Ba3Sc2(PO4)4 [P21/c] by r2SCAN + SOC -> valence spin splitting 0.00 meV, valence spin splitting coefficient α 0.00 eV Å, conduction spin splitting 0.00 meV, conduction spin splitting coefficient α 0.00 eV Å